- zirconium(IV) molybdate [C2/m], cobalt-on-zirconium substitution (Co_Zr): r2SCAN+rVV10 with HSE06 band edges (remark: further charges may be stable) (0/−1) level relative to the valence band maximum 1.60 eV, (0/−1) level's depth below the conduction band minimum 2.69 eV
- TaGa2Al [I4/mmm]: r²SCAN compression modulus 141 GPa